DFT results

When ZrSiS(001) covered by NdPt2(100) is calculated with r2SCAN+rVV10, the shortest distance across is 2.39 Å. When InAs(110) covered by Ta2Se(001) is calculated with r2SCAN+rVV10, the shortest distance across is 3.39 Å and the interface dipole is -0.38 eV. When Ca2Ge(011) covered by ZrMo2(110) is calculated with r2SCAN+rVV10, the shortest distance across is 2.51 Å and the interface dipole is 1.55 eV. When CeO2(110) covered by IrO2(100) is calculated with r2SCAN+rVV10, the shortest distance across is 1.90 Å and the interface dipole is 2.43 eV.